DFT results

[r²SCAN+rVV10 with HSE06 band edges] BiSe2 [C2/m, No. 12], Va_{Bi}, optimal growth conditions for forming the defect: formation energy E_f of the defect with charge +3 for a Fermi level at the top of the valence band = 0.48 eV, formation energy E_f of the defect with charge +1 for a Fermi level at the top of the valence band = 0.33 eV, formation energy E_f of the defect with charge -1 for a Fermi level at the top of the valence band = 1.51 eV
[r²SCAN+rVV10] Ba2HfS4 [I4/mmm]: G = 34 GPa, E-modulus = 86 GPa
[r²SCAN] SnPtTe [P213, No. 198]: G = 61 GPa, E-modulus = 153 GPa
[HSE12] Mo2V2S3Se5 [P3m1], Bi substituting for V (next to 6 Se), 1 in 6: M_tot per cell = 5.395 Bohr magnetons, highest spin moment of any atom = 1.362 Bohr magnetons
[r²SCAN + spin-orbit coupling] Ba3Sr2Si2N6 [C2/c], holes: thermopower S with 1e+18 carriers/cm³ at 900 K = 746 μV/K, thermopower S with 1e+19 carriers/cm³ at 900 K = 548 μV/K, thermopower S with 1e+20 carriers/cm³ at 900 K = 351 μV/K, thermopower S with 1e+21 carriers/cm³ at 900 K = 159 μV/K
[BEEF-vdW] In2Zr6N [P4/mmm, No. 123], uniaxial [110] strain of -1%: near-Fermi-level density of states (DOS, window half-width ≈ 0.2 eV) = 1.013 states/eV per atom
[GGA-PBEsol] BiPd3 (100) [Pmma, No. 51], slab thickness = 16.4 Å: calculated electronic band gap = 0.00 eV
[r²SCAN with HSE06 band edges] Ga2BaGe2O8 [P21/c, No. 14], Va_{Ba}, optimal growth conditions for forming the defect: formation energy E_f of the defect with charge +1 for a Fermi level at the top of the valence band = 4.89 eV, formation energy E_f of the defect with charge -1 for a Fermi level at the top of the valence band = 6.72 eV, formation energy E_f of the defect with charge -2 for a Fermi level at the top of the valence band = 9.01 eV
[HSE06 + spin-orbit coupling] SnCdCu2Se2S2 [C2, No. 5], mobile electrons: maximum S²σ/τ at 900 K for abs(S) ≥ 100 μV/K = 6.6 ×10¹⁰ W/(m K² s)
[r²SCAN+rVV10] P63/mmc Ta2GaC (0001)/P-4m2 Si3Ge (112) [diamond structure (110)] interface (remark: this method failed a lab check: work of separation): work of separation (WoS) = 4.04 J m⁻²
[r²SCAN] amorphous Ge22As38Te40 (at.%) (remark: a learned potential made the glass): ε(0) = 21.259
[r²SCAN + spin-orbit coupling] Y2CF2 [P-3m1, No. 164] (remark: The undoped crystal's own electrons and holes change the coefficient by 10 μV/K or more up to 10¹⁸ per cm³ at 900 K, and the second set's often at heavier doping and lower temperature too. Those values hang on the gap, and on giving electrons and holes the same relaxation time. r2SCAN usually makes a gap too narrow. HSE06 gives these bands a gap of 1.94 eV): intrinsic carrier conc. (T = 900 K) = 8e+16 cm^-3